Formula, Space group, Theory, Result
Al5RuY, P4/mmm, DFT-r2SCAN, unscreened free-carrier plasma energy ħω_p 4.74 eV; lowest of the three principal unscreened plasma energies 4.02 eV; lowest-energy plasmon 16.17 eV; LSPR quality factor −ε′/ε″ (λ = 633 nm) 0.03; fraction of incident sunlight absorbed by an opaque specimen 44 %; luminous transmittance of a 10 nm thick film 28 %
Sc4ZnS2, Cmcm, DFT-r2SCAN, unscreened free-carrier plasma energy ħω_p 2.59 eV; lowest of the three principal unscreened plasma energies 1.92 eV; lowest-energy plasmon 12.82 eV; LSPR quality factor −ε′/ε″ (λ = 633 nm) 0.07; fraction of incident sunlight absorbed by an opaque specimen 50 %; luminous transmittance of a 10 nm thick film 38 %
RhTi6As2, P-62m, DFT-r2SCAN, unscreened free-carrier plasma energy ħω_p 3.26 eV; lowest of the three principal unscreened plasma energies 2.16 eV; lowest-energy plasmon 9.61 eV; LSPR quality factor −ε′/ε″ (λ = 633 nm) 0.13; fraction of incident sunlight absorbed by an opaque specimen 41 %; luminous transmittance of a 10 nm thick film 23 %
ordered Mg2PtIn0.5Ga0.5, P-6m2, DFT-r2SCAN, unscreened free-carrier plasma energy ħω_p 5.52 eV; lowest of the three principal unscreened plasma energies 3.65 eV; lowest-energy plasmon 13.80 eV; fraction of incident sunlight absorbed by an opaque specimen 41 %; luminous transmittance of a 10 nm thick film 26 %; hyperbolic spectral bandwidth Δ(ħω) 0.24 eV
Ru5NiSc2B2, P4/mbm, DFT-r2SCAN, unscreened free-carrier plasma energy ħω_p 3.42 eV; lowest of the three principal unscreened plasma energies 2.38 eV; lowest-energy plasmon 21.26 eV; LSPR quality factor −ε′/ε″ (λ = 633 nm) 0.58; fraction of incident sunlight absorbed by an opaque specimen 36 %; luminous transmittance of a 10 nm thick film 24 %
InSr2As2, Cmc2_1, r2SCAN+rVV10, unscreened free-carrier plasma energy ħω_p 1.94 eV; lowest of the three principal unscreened plasma energies 1.03 eV; lowest-energy plasmon 12.22 eV; fraction of incident sunlight absorbed by an opaque specimen 67 %; luminous transmittance of a 10 nm thick film 50 %; hyperbolic spectral bandwidth Δ(ħω) 0.39 eV
C15 Ir2La, -, DFT-r2SCAN, unscreened free-carrier plasma energy ħω_p 2.58 eV; lowest-energy plasmon 12.73 eV; LSPR quality factor −ε′/ε″ (λ = 633 nm) 0.60; fraction of incident sunlight absorbed by an opaque specimen 35 %; luminous transmittance of a 10 nm thick film 19 %; average interband ε₂ between 800 and 2500 nm 64
Ti3PO, Cmcm, DFT-r2SCAN, unscreened free-carrier plasma energy ħω_p 3.36 eV; lowest of the three principal unscreened plasma energies 2.36 eV; lowest-energy plasmon 7.09 eV; LSPR quality factor −ε′/ε″ (λ = 633 nm) 0.04; fraction of incident sunlight absorbed by an opaque specimen 41 %; luminous transmittance of a 10 nm thick film 21 %
CsAmSe2, R-3m, r2SCAN+rVV10, unscreened free-carrier plasma energy ħω_p 1.43 eV; fraction of incident sunlight absorbed by an opaque specimen 81 %; luminous transmittance of a 10 nm thick film 71 %; average interband ε₂ between 800 and 2500 nm 1.5
ordered Nb5Sn1.5Ge1.5, Fmm2, DFT-r2SCAN, unscreened free-carrier plasma energy ħω_p 2.71 eV; lowest of the three principal unscreened plasma energies 2.44 eV; lowest-energy plasmon 19.40 eV; fraction of incident sunlight absorbed by an opaque specimen 43 %; luminous transmittance of a 10 nm thick film 21 %; hyperbolic spectral bandwidth Δ(ħω) 0.00 eV
PtNi5, P4/mmm, DFT-r2SCAN, unscreened free-carrier plasma energy ħω_p 6.94 eV; lowest of the three principal unscreened plasma energies 6.25 eV; LSPR quality factor −ε′/ε″ (λ = 633 nm) 0.81; fraction of incident sunlight absorbed by an opaque specimen 25 %; luminous transmittance of a 10 nm thick film 19 %; hyperbolic spectral bandwidth Δ(ħω) 0.00 eV
ordered Hf2.5Zr0.5N2, C2/m, DFT-r2SCAN, unscreened free-carrier plasma energy ħω_p 3.60 eV; lowest of the three principal unscreened plasma energies 2.70 eV; lowest-energy plasmon 17.82 eV; LSPR quality factor −ε′/ε″ (λ = 633 nm) 0.01; fraction of incident sunlight absorbed by an opaque specimen 43 %; luminous transmittance of a 10 nm thick film 25 %
TiTeSe, P2/m, r2SCAN+rVV10, unscreened free-carrier plasma energy ħω_p 1.73 eV; lowest of the three principal unscreened plasma energies 0.82 eV; lowest-energy plasmon 6.37 eV; fraction of incident sunlight absorbed by an opaque specimen 57 %; luminous transmittance of a 10 nm thick film 46 %; hyperbolic spectral bandwidth Δ(ħω) 0.11 eV
Hf7B4C4, Immm, DFT-r2SCAN, unscreened free-carrier plasma energy ħω_p 3.30 eV; lowest of the three principal unscreened plasma energies 1.38 eV; lowest-energy plasmon 21.43 eV; fraction of incident sunlight absorbed by an opaque specimen 52 %; luminous transmittance of a 10 nm thick film 25 %; hyperbolic spectral bandwidth Δ(ħω) 0.33 eV
Ga2Cu4Sc3, P-3m1, DFT-r2SCAN, unscreened free-carrier plasma energy ħω_p 3.53 eV; lowest of the three principal unscreened plasma energies 3.43 eV; lowest-energy plasmon 14.14 eV; LSPR quality factor −ε′/ε″ (λ = 633 nm) 0.18; fraction of incident sunlight absorbed by an opaque specimen 45 %; luminous transmittance of a 10 nm thick film 30 %
Au2Pt7Y3, R-3m, DFT-r2SCAN, unscreened free-carrier plasma energy ħω_p 2.97 eV; lowest of the three principal unscreened plasma energies 2.85 eV; LSPR quality factor −ε′/ε″ (λ = 633 nm) 0.04; fraction of incident sunlight absorbed by an opaque specimen 38 %; luminous transmittance of a 10 nm thick film 19 %; hyperbolic spectral bandwidth Δ(ħω) 0.00 eV